{"compound": "Zr2ON2", "space_group": "Iba2", "method": "DFT (r2SCAN)", "density [g/cm^3]": 5.76, "energy relative to the most stable decomposition products [meV per atom]": -13, "cohesive energy (E_coh) [eV/atom]": 7.16}
{"compound": "K₄CuO₄", "space_group": "I4/m, #87", "method": "r2SCAN+rVV10", "density [g/cm^3]": 3.04, "energy relative to the most stable decomposition products [meV per atom]": 93, "cohesive energy (E_coh) [eV/atom]": 3.31}
{"compound": "Pb2ZrHfO6", "space_group": "Fm-3m", "system": "on the lattice of Pb2ZrTiO6", "method": "DFT (PBE)", "computed energy band gap [eV]": 2.48}
{"compound": "ZrFe₆Al₆", "space_group": "Immm, #71", "method": "DFT (r2SCAN)", "V/N [Å3/atom]": 13.7}